LDA run on AlMnNiSi (F-43m, no. 216) finished: total magnetic moment = 0.21 μB/formula unit
BLYP run on CoRu4V5 (P4/mmm, no. 123) (remark: another spin order may be lower) finished: total magnetic moment = 2.94 μB/formula unit
r2SCAN run on AgCaSe2 (C2/m, no. 12) finished: total magnetic moment = 0.00 μB/formula unit
r²SCAN+rVV10 run on CaCl6Ga2 (R-3, no. 148) finished: total magnetic moment = 0.00 μB/formula unit
r²SCAN+rVV10 run on CrMnO4 (Cmcm, no. 63) (remark: not the ground state) finished: total magnetic moment = 5.00 μB/formula unit
r²SCAN+rVV10 run on BrI3Nb (P21/c, no. 14) finished: total magnetic moment = 0.00 μB/formula unit
r²SCAN+rVV10 run on BaFeIO6 (P312, no. 149) (remark: not the ground state) finished: total magnetic moment = 5.00 μB/formula unit
r2SCAN run on CdI2-type Br2Co finished: total magnetic moment = 3.0 μB/formula unit
r²SCAN+rVV10 run on Na2LiPr3Cl12 (P1) (remark: 4f moments left out) finished: total magnetic moment = 0.00 μB/formula unit
r²SCAN+rVV10 run on Cu5Ge3 (P63/mcm, no. 193) finished: total magnetic moment = 0.00 μB/formula unit
r²SCAN+rVV10 run on PtI2 (C2/m) finished: total magnetic moment = 0.00 μB/formula unit
r²SCAN+D4 run on Cl2Se2 (P2/c, no. 13) finished: total magnetic moment = 0.00 μB/formula unit
PBE0 run on C2K2MgO6 (R-3m, no. 166) finished: total magnetic moment = 0.00 μB/formula unit
HSE06 run on double perovskite Ba2O6TaY (Fm-3m, no. 225) finished: total magnetic moment = 0.00 μB/formula unit
r²SCAN+U run on CrCsF4 (P-62m, no. 189) finished: total magnetic moment = 0.00 μB/formula unit
r²SCAN+U run on MgO2V (R-3m, no. 166) finished: total magnetic moment = 0.00 μB/formula unit
HSE06 run on Mg2MnNi3 (P63/mmc) finished: total magnetic moment = 4.55 μB/formula unit
HSE06 run on DyLiS2 (R-3m, no. 166) (remark: 4f moments left out) finished: total magnetic moment = 0.00 μB/formula unit
r2SCAN run on NPd2Y6 (P21/c, no. 14) finished: total magnetic moment = 0.81 μB/formula unit
r²SCAN+rVV10 run on BaAg2Au2Sb2 (R-3m) finished: total magnetic moment = 0.00 μB/formula unit
PBEsol run on ScTiN2 (R-3m) finished: total magnetic moment = 0.00 μB/formula unit
LDA run on Fe4NaS4 (Cmmm, no. 65) finished: total magnetic moment = 0.00 μB/formula unit
r2SCAN run on SrAuIn4 (Cmcm) finished: total magnetic moment = 0.00 μB/formula unit
r2SCAN run on Ta2TcW (Fm-3m, no. 225) finished: total magnetic moment = 0.00 μB/formula unit